Crystal, Symmetry, System, Functional, Result, experiment
H3 Hf1 Ni1, Cmcm, element: H, "PET-MAD, harmonic (on a structure that the potential relaxed and DFT didn't)", "ω_upper/ω_lower of the lowest phonon gap (MLIP, 1 if none) 2.67; MLIP zero-point energy E_ZPE 122.8 meV/atom; vibrational entropy at 298 K from a machine-learning potential 80.0 J/(mol K); harmonic phonon heat capacity at 298 K calculated with a machine-learned potential 63.0 J/(mol K); centroid of the H partial VDOS from a machine-learned force field (MLFF) 1008 cm-1; 1D u_rms (H, 298 K, ML potential) 0.142 Å", -
LaRu4Sn2, I4/mcm, element: Sn, "PET-MAD, harmonic, on a structure that the potential relaxed and DFT didn't", "ω_upper/ω_lower of the lowest phonon gap (MLIP, 1 if none) 1.03; MLIP zero-point energy E_ZPE 25.0 meV/atom; vibrational entropy at 298 K from a machine-learning potential 274.4 J/(mol K); centroid of the Sn partial VDOS from a machine-learned force field (MLFF) 135 cm-1; MLIP-predicted mean force constant ⟨k⟩ of Sn atoms 161 N/m; 1D u_rms (Sn, 0 K, ML potential) 0.038 Å", -
In2 S3, Cm, element: In, "PET-MAD, harmonic, on a structure that the potential relaxed and DFT didn't", "ω_upper/ω_lower of the lowest phonon gap (MLIP, 1 if none) 1.03; MLIP zero-point energy E_ZPE 35.3 meV/atom; vibrational entropy at 298 K from a machine-learning potential 170.5 J/(mol K); centroid of the In partial VDOS from a machine-learned force field (MLFF) 121 cm-1; MLIP-predicted mean force constant ⟨k⟩ of In atoms 154 N/m", In2 S3 (I41/amd): standard entropy = 163.6 J/(mol K) (298.15 K)
Ni3 O6 Rb1, Cmcm, element: Ni, "PET-OMat, harmonic (on a structure that the potential relaxed and DFT didn't)", "ω_upper/ω_lower of the lowest phonon gap (MLIP, 1 if none) 1; MLIP zero-point energy E_ZPE 70.9 meV/atom; vibrational entropy at 298 K from a machine-learning potential 183 J/(mol K); harmonic phonon heat capacity at 298 K calculated with a machine-learned potential 184 J/(mol K); centroid of the Ni partial VDOS from a machine-learned force field (MLFF) 328 cm-1; 1D u_rms (Ni, 298 K, ML potential) 0.071 Å", -
Cs3Li2GeAs3, P-62m, -, "a learned potential, harmonic, on a structure that the potential relaxed and DFT didn't", "ω_upper/ω_lower of the lowest phonon gap (MLIP, 1 if none) 1.39; MLIP zero-point energy E_ZPE 28.3 meV/atom; vibrational entropy at 298 K from a machine-learning potential 366.3 J/(mol K)", -
HfH2Br2, P-4m2, element: H, "a learned potential, harmonic, on a structure that the potential relaxed and DFT didn't", "ω_upper/ω_lower of the lowest phonon gap (MLIP, 1 if none) 1.85; MLIP zero-point energy E_ZPE 96.8 meV/atom; vibrational entropy at 298 K from a machine-learning potential 129.5 J/(mol K); centroid of the H partial VDOS from a machine-learned force field (MLFF) 1110 cm-1", -
PdAgH, P4/mmm, element: H, "a learned potential, harmonic, on a structure that the potential relaxed and DFT didn't", "ω_upper/ω_lower of the lowest phonon gap (MLIP, 1 if none) 1.04; MLIP zero-point energy E_ZPE 48.1 meV/atom; vibrational entropy at 298 K from a machine-learning potential 87.6 J/(mol K); centroid of the H partial VDOS from a machine-learned force field (MLFF) 523 cm-1; 1D u_rms (H, 298 K, ML potential) 0.217 Å", -
Ta3O4, P-1, -, "PET-MAD, harmonic (on a structure that the potential relaxed and DFT didn't)", "ω_upper/ω_lower of the lowest phonon gap (MLIP, 1 if none) 1.28; MLIP zero-point energy E_ZPE 57.2 meV/atom; vibrational entropy at 298 K from a machine-learning potential 155.4 J/(mol K); harmonic phonon heat capacity at 298 K calculated with a machine-learned potential 142.1 J/(mol K)", -
Ag1 Mg1 Sb1, C2/m, -, "PET-MAD, harmonic (on a structure that the potential relaxed and DFT didn't)", "ω_upper/ω_lower of the lowest phonon gap (MLIP, 1 if none) 1.03; MLIP zero-point energy E_ZPE 21.7 meV/atom; vibrational entropy at 298 K from a machine-learning potential 128.4 J/(mol K); harmonic phonon heat capacity at 298 K calculated with a machine-learned potential 72.6 J/(mol K)", -
BiInTe3, R3m, -, "a learned potential, harmonic, on a structure that the potential relaxed and DFT didn't", "ω_upper/ω_lower of the lowest phonon gap (MLIP, 1 if none) 1; MLIP zero-point energy E_ZPE 16.1 meV/atom; vibrational entropy at 298 K from a machine-learning potential 249.5 J/(mol K)", -
In1 Se2 Tl1, I-4m2, element: Tl, "a learned potential, harmonic, on a structure that the potential relaxed and DFT didn't", "ω_upper/ω_lower of the lowest phonon gap (MLIP, 1 if none) 1.41; MLIP zero-point energy E_ZPE 19.8 meV/atom; vibrational entropy at 298 K from a machine-learning potential 191.2 J/(mol K); centroid of the Tl partial VDOS from a machine-learned force field (MLFF) 40 cm-1; 1D u_rms (Tl, 298 K, ML potential) 0.174 Å", -
Cu3 Sb1 Te4, I-42m, -, "PET-OMAD, harmonic (on a structure that the potential relaxed and DFT didn't)", "ω_upper/ω_lower of the lowest phonon gap (MLIP, 1 if none) 1; MLIP zero-point energy E_ZPE 22.3 meV/atom; vibrational entropy at 298 K from a machine-learning potential 342.4 J/(mol K); harmonic phonon heat capacity at 298 K calculated with a machine-learned potential 192.8 J/(mol K)", -
Y2Ni2I, P63/mmc, -, "a learned potential, harmonic, on a structure that the potential relaxed and DFT didn't", "ω_upper/ω_lower of the lowest phonon gap (MLIP, 1 if none) 1; MLIP zero-point energy E_ZPE 23.5 meV/atom; vibrational entropy at 298 K from a machine-learning potential 203.0 J/(mol K)", -
Br3 Ca2 In1 S2, C2/m, -, "PET-MAD, harmonic (on a structure that the potential relaxed and DFT didn't)", "ω_upper/ω_lower of the lowest phonon gap (MLIP, 1 if none) 1; MLIP zero-point energy E_ZPE 28.4 meV/atom; vibrational entropy at 298 K from a machine-learning potential 304.8 J/(mol K); harmonic phonon heat capacity at 298 K calculated with a machine-learned potential 188.8 J/(mol K)", -
Na1 O1 Tl1, R3m, -, "a learned potential, harmonic, on a structure that the potential relaxed and DFT didn't", "ω_upper/ω_lower of the lowest phonon gap (MLIP, 1 if none) 1.16; MLIP zero-point energy E_ZPE 35.7 meV/atom; vibrational entropy at 298 K from a machine-learning potential 99.9 J/(mol K)", -
Ba2Sr3O5, I4/mmm, -, "a learned potential, harmonic, on a structure that the potential relaxed and DFT didn't", "ω_upper/ω_lower of the lowest phonon gap (MLIP, 1 if none) 1; MLIP zero-point energy E_ZPE 37.4 meV/atom; vibrational entropy at 298 K from a machine-learning potential 303 J/(mol K)", -
La1 Na1 O2, R-3m, -, "a learned potential, harmonic, on a structure that the potential relaxed and DFT didn't", "ω_upper/ω_lower of the lowest phonon gap (MLIP, 1 if none) 1; MLIP zero-point energy E_ZPE 43.8 meV/atom; vibrational entropy at 298 K from a machine-learning potential 109.6 J/(mol K)", -
Sc2 Se3, Fddd, -, "a learned potential, harmonic, on a structure that the potential relaxed and DFT didn't", "ω_upper/ω_lower of the lowest phonon gap (MLIP, 1 if none) 1; MLIP zero-point energy E_ZPE 31.9 meV/atom; vibrational entropy at 298 K from a machine-learning potential 163.5 J/(mol K)", -
Na1 Ni3 O6, C2/m, -, "a learned potential, harmonic, on a structure that the potential relaxed and DFT didn't", "ω_upper/ω_lower of the lowest phonon gap (MLIP, 1 if none) 1.01; MLIP zero-point energy E_ZPE 78.4 meV/atom; vibrational entropy at 298 K from a machine-learning potential 149 J/(mol K)", -
Rh2 Ru1 Sc3 Sn3, P-62m, element: Sn, "a learned potential, harmonic, on a structure that the potential relaxed and DFT didn't", "ω_upper/ω_lower of the lowest phonon gap (MLIP, 1 if none) 1; MLIP zero-point energy E_ZPE 30.5 meV/atom; vibrational entropy at 298 K from a machine-learning potential 298.8 J/(mol K); centroid of the Sn partial VDOS from a machine-learned force field (MLFF) 145 cm-1; 1D u_rms (Sn, 298 K, ML potential) 0.070 Å", -
ScBO3, C2/c, -, "a learned potential, harmonic, on a structure that the potential relaxed and DFT didn't", "ω_upper/ω_lower of the lowest phonon gap (MLIP, 1 if none) 1.03; MLIP zero-point energy E_ZPE 102.1 meV/atom; vibrational entropy at 298 K from a machine-learning potential 62.5 J/(mol K)", -
H3 Ni1 Y1, Cmcm, element: Ni, "a learned potential, harmonic, on a structure that the potential relaxed and DFT didn't", "ω_upper/ω_lower of the lowest phonon gap (MLIP, 1 if none) 1.43; MLIP zero-point energy E_ZPE 130.8 meV/atom; vibrational entropy at 298 K from a machine-learning potential 72.5 J/(mol K); centroid of the Ni partial VDOS from a machine-learned force field (MLFF) 161 cm-1; 1D u_rms (Ni, 298 K, ML potential) 0.084 Å", -
ordered K0.5Na0.5Cl, Imma, element: Na, "a learned potential, harmonic, on a structure that the potential relaxed and DFT didn't", "ω_upper/ω_lower of the lowest phonon gap (MLIP, 1 if none) 1; MLIP zero-point energy E_ZPE 23.9 meV/atom; vibrational entropy at 298 K from a machine-learning potential 79.2 J/(mol K); centroid of the Na partial VDOS from a machine-learned force field (MLFF) 122 cm-1; 1D u_rms (Na, 298 K, ML potential) 0.180 Å", -
chalcopyrite AgGaS2, -, -, "a learned potential, harmonic, on a structure that the potential relaxed and DFT didn't", "ω_upper/ω_lower of the lowest phonon gap (MLIP, 1 if none) 1.05; MLIP zero-point energy E_ZPE 37.8 meV/atom; vibrational entropy at 298 K from a machine-learning potential 133.6 J/(mol K)", "standard entropy = 145.1 J/(mol K) (298 K, EMF)"
BeSO4, Pc, -, "a learned potential, harmonic, on a structure that the potential relaxed and DFT didn't", "ω_upper/ω_lower of the lowest phonon gap (MLIP, 1 if none) 1.19; MLIP zero-point energy E_ZPE 113.7 meV/atom; vibrational entropy at 298 K from a machine-learning potential 75.6 J/(mol K)", "BeSO4 (alpha, I-4): standard entropy = 77.99 J/(mol K)"
Ti4NbC4N, R-3m, -, "a learned potential, harmonic, on a structure that the potential relaxed and DFT didn't", "ω_upper/ω_lower of the lowest phonon gap (MLIP, 1 if none) 1.08; MLIP zero-point energy E_ZPE 81.2 meV/atom; vibrational entropy at 298 K from a machine-learning potential 134 J/(mol K)", -
Ag1 Co1 S2, R-3m, -, "PET-MAD, harmonic (on a structure that the potential relaxed and DFT didn't)", "ω_upper/ω_lower of the lowest phonon gap (MLIP, 1 if none) 1; MLIP zero-point energy E_ZPE 45.4 meV/atom; vibrational entropy at 298 K from a machine-learning potential 113.2 J/(mol K); harmonic phonon heat capacity at 298 K calculated with a machine-learned potential 86.8 J/(mol K)", -
Cs2AgAlC6, Pmm2, -, "a learned potential, harmonic, on a structure that the potential relaxed and DFT didn't", "ω_upper/ω_lower of the lowest phonon gap (MLIP, 1 if none) 1.14; MLIP zero-point energy E_ZPE 79.9 meV/atom; vibrational entropy at 298 K from a machine-learning potential 281 J/(mol K)", -
Cl13 Li4 Na3 Zn3, P6_3, -, "a learned potential, harmonic, on a structure that the potential relaxed and DFT didn't", "ω_upper/ω_lower of the lowest phonon gap (MLIP, 1 if none) 1.05; MLIP zero-point energy E_ZPE 34.1 meV/atom; vibrational entropy at 298 K from a machine-learning potential 791 J/(mol K)", -
Ge2 W1 Zr2, P4/mbm, element: Ge, "a learned potential, harmonic, on a structure that the potential relaxed and DFT didn't", "ω_upper/ω_lower of the lowest phonon gap (MLIP, 1 if none) 1; MLIP zero-point energy E_ZPE 34.2 meV/atom; vibrational entropy at 298 K from a machine-learning potential 153.5 J/(mol K); centroid of the Ge partial VDOS from a machine-learned force field (MLFF) 214 cm-1; 1D u_rms (Ge, 298 K, ML potential) 0.060 Å", -
Ac1 Cd1 In1 O4, Pnma, -, "PET-MAD, harmonic, on a structure that the potential relaxed and DFT didn't", "ω_upper/ω_lower of the lowest phonon gap (MLIP, 1 if none) 1.04; MLIP zero-point energy E_ZPE 46.9 meV/atom; vibrational entropy at 298 K from a machine-learning potential 189.0 J/(mol K)", -
Ba2 Cr1 Np1 O6, P4/mbm, -, "PET-OMat, harmonic (on a structure that the potential relaxed and DFT didn't)", "ω_upper/ω_lower of the lowest phonon gap (MLIP, 1 if none) 1.1; MLIP zero-point energy E_ZPE 47.7 meV/atom; vibrational entropy at 298 K from a machine-learning potential 253 J/(mol K); harmonic phonon heat capacity at 298 K calculated with a machine-learned potential 215 J/(mol K)", -